Calculated properties

According to MACE-MPA-0 (machine-learned potential), RbAgO2 in Cmcm, no. 63 has a volume of 22.0 Å³/atom.

According to MACE-MPA-0 (machine-learned potential), NbNi6Ga in P4/mmm, no. 123 (remark: without LO-TO splitting) has a top optical phonon of 254 cm-1.

According to r²SCAN, Ba4Y3LuO10 in Cm, no. 8 ((010) in-plane biaxial strain of -3%) has an energy relative to the unstrained cell of 16.39 meV/atom and a mean in-plane stress, positive in tension of -4.886 GPa.

At the r²SCAN level, Cr3MnRh4 in I4/mmm shows a field gradient Vzz (Mn) of -0.87 ×10²¹ V/m², a field gradient's asymmetry (Mn) of 0.00, a quadrupole coupling size (Mn) of 6.98 MHz, a highest NQR line (Mn) of 2.09 MHz, a field gradient Vzz (Rh) of 2.68 ×10²¹ V/m² and a field gradient's asymmetry (Rh) of 0.18.

At the r2SCAN+U shifted to the HSE06 gap level, K3TiF6 in P-1, no. 2 shows an onset of direct absorption at 1 per μm of 8.07 eV, a calculated onset above band gap of 4.70 eV, an onset of direct absorption at 10 per μm of 8.35 eV, a direct absorption at 589 nm of 0.00 per μm and an efficiency of an ideal solar cell 0.5 μm thick by direct absorption of 0.0 %.

According to r2SCAN+rVV10 with HSE06 band edges, Ba on K's site in KAuSe in Cmcm has a unpaired electrons (charge +1) of 0.00, a unpaired electrons (charge 0) of 1 and a unpaired electrons (charge -1) of 0.00.

At the r²SCAN level, TiCrSi in P4/nmm, no. 129 (remark: The state that began with all its spins parallel has lost its moments, and lies 179 meV per spin above this order in r2SCAN, which is far less than parallel spins do in the model. So its spins don't follow the model, and none of these values can be relied on) shows a Neel temperature of 1730 K, a mean field temperature of 2760 K, a Curie Weiss temperature of -2400 K, a magnon bandwidth of 631 meV, a fastest magnon speed of 160 km/s and a slowest magnon speed of 120 km/s.

According to r2SCAN+U, Ca2Cu3Mn3Ti2Tc6O24 in R-3, no. 148 has a density of 5.83 g/cm³ and an energy above competing phases of 36 meV/atom.

At the r2SCAN+U level, Na2MgNiF6 in P2_1/c, no. 14 shows a volume of 11.2 Å³/atom.

At the HSE06 level, Ca2VWO6 in P2_1/c, no. 14 shows a sizes of the largest moments within atomic spheres (V) of 2.03 μB.

According to HSE06, Pt2SSe in P-4m2, no. 115 (remark: without LO-TO splitting) has a top optical phonon of 437 cm-1.

According to r2SCAN shifted to the HSE06 gap, Mg4SnS6 in Cc, no. 9 has an onset of direct absorption at 1 per μm of 3.60 eV, a calculated onset above band gap of 0.17 eV, an onset of direct absorption at 10 per μm of 4.11 eV, a direct absorption at 589 nm of 0.00 per μm and an efficiency of an ideal solar cell 0.5 μm thick by direct absorption of 1.0 %.

At the Boltzmann equation in PET-MAD, on a structure that the potential relaxed and DFT didn't level, Ca2Pt3O8 in R-3m, no. 166 (temperature: 300) shows a share of the lattice thermal conductivity that is tunnelling between modes at 300 K by the Boltzmann equation in a learned potential of 1.14 %, a share of the heat-carrying phonons' scattering that is by four-phonon collisions at 300 K by the Boltzmann equation in a learned potential of 2.7 %, a free path beyond which half of the heat is carried at 300 K by the Boltzmann equation in a learned potential of 105.1 nm, a lattice thermal conductivity along a at 300 K by the Boltzmann equation in a learned potential of 26.85 W/(m K), a lattice thermal conductivity along b at 300 K by the Boltzmann equation in a learned potential of 26.85 W/(m K) and a lattice thermal conductivity along c at 300 K by the Boltzmann equation in a learned potential of 14.20 W/(m K).

According to HSE06, Hf3Bi2Sb in Cmcm, no. 63 (remark: doubtful: it includes the strain energy of another functional's geometry) has an energy of formation of -0.44 eV/atom.

At the LDA level, the Mg2BN2Br(0 1 0) surface in C2/c, no. 15 (9.9-Å-thick slab) shows a surface energy of 0.95 J/m2.

At the r2SCAN+U level, the SrLaCrO4(1 0 0) surface in I4mm, no. 107 (top layer SrLaCrO4, then SrLaCrO4) shows an outer atoms move out from slab middle (La) of -0.18 Å, an outer atoms move out from slab middle (Sr) of -0.17 Å and an outer atoms move out from slab middle (Cr) of -0.11 Å.

At the r²SCAN level, HfTiZr4Si4 in P4/m, no. 83 ((001) in-plane biaxial strain of -2%) shows a lattice constant a of 6.825 Å, a lattice constant c of 3.794 Å, a density of 6.612 g/cm³, a mean distance to the nearest neighbour of 2.588 Å, a shortest distance from Ti to its first shell of neighbours of 2.675 Å and a longest distance from Ti to its first shell of neighbours of 2.675 Å.

At the r²SCAN level, LaBi3Ti3O12 in Pc, no. 7 shows an electrons per atom (filled shells, La 5d) of 1.1, a band centre from the valence band top (filled shells, La 5d) of -2.77 eV, an electrons per atom (filled shells, La 4f) of 0.2, a band centre from the valence band top (filled shells, La 4f) of -1.72 eV, an electrons per atom (filled shells, Bi 6s) of 1.8 and a band centre from the valence band top (filled shells, Bi 6s) of -8.06 eV.

According to r2SCAN+rVV10, SmYGeBr2 in P3m1, no. 156 has a mean electron mass of 0.31 m_e.

According to r²SCAN, CaTi2SnO6 in Amm2, no. 38 has a volume of 12.8 Å³/atom.

At the r²SCAN level, the HfCuSi(1 0 0) surface in Pnma, no. 62 (top layer Hf, then Hf and, on the other side, top layer Cu, then Si) shows a mean surface energy of 2.26 J/m² and a mean tensile surface stress averaged over directions of 1.7 N/m.

According to r²SCAN, the monoclinic Mo4O11(0 1 0) surface has a surface energy of 0.71 J/m2.

According to HSE06 + spin-orbit coupling, conduction electrons in Zn2Ga2O5 in R3m, no. 160 has a Seebeck coefficient at 300 K (doping 1e+18 per cm³) of -321 μV/K, a Seebeck coefficient at 300 K (doping 1e+19 per cm³) of -142 μV/K and a Seebeck coefficient at 300 K (doping 1e+20 per cm³) of -38 μV/K.

At the HSE06 level, Mg on Y's site in Gd2S3-type Y2O3 in Pnma (site 4c at 0.18 0.25 0.2) shows a transition level above valence band (+1/-1) of 0.74 eV and a transition level below conduction band (+1/-1) of 3.54 eV.